V₂ZrCaO₈ in I4̄m2, tetragonal, Ca-on-Zr antisite defect (Ca(Zr)) | r²SCAN with HSE06 band edges (remark: further charges may be stable) | transition level ε(−2/−1) measured from the VBM 1.12 eV | transition level ε(−2/−1) measured down from the CBM 2.86 eV